DFT results

DFT-r2SCAN predicts that Ag2 Ge1 Hg1 S3 Se1 (Cm) (remark: without LO-TO splitting) has a top optical phonon of 367 cm⁻¹.